Simulation summary

Within AM05, ZrSc2MgO6 in R3 is found to have an enthalpy of formation of -3.27 eV/atom.

Within r²SCAN+rVV10 and r²SCAN, Se2S in P2_1 is found to have a C46 of -0.3 GPa.

A P atom occupying a Se lattice site (P(Se)) in In2TeSe in R-3m (doped with 14.3% phosphorus) was studied in HSE06, where its density of states within about 0.4 eV of the Fermi energy equals 0.380 states/eV per atom.

Within r²SCAN+rVV10, the HgCdTe2 (100) (P-4m2) [zincblende (110)]/ZnSnSb2 (110) (I-42d) interface, fit 2 is found to have an interfacial work of separation of 0.96 J/m^2, a minimum distance across the interface of 2.65 Å and a dipole-induced energy shift at the interface of -0.09 eV.

Within r²SCAN with HSE06 band edges, interstitial Ge in Sr3GeO5 in P4/ncc (in the growth that favours it most) (remark: further charges may be stable) is found to have a defect formation energy E^f for a mid-gap Fermi level of 3.75 eV.

Pd3SbP in P2_1/c was studied in r²SCAN, where its density of electronic states at εF equals 0.31 per eV per atom.

Within r²SCAN+U, MoLaO4 in P4/nbm is found to have a spontaneous polarization Ps of 0.0 μC/cm2.

Rb2SrUS4 in P2/m was studied in r²SCAN+rVV10 shifted to the HSE06 gap, where its refractive index n (λ → ∞) equals 2.03, its high-frequency relative permittivity equals 4.11, its n(589 nm) equals 2.10, its optical birefringence (λ → ∞) equals 0.130, its 589 nm birefringence equals 0.186 and its photon energy at which the direct absorption coefficient reaches 1 μm⁻¹ equals 2.89 eV.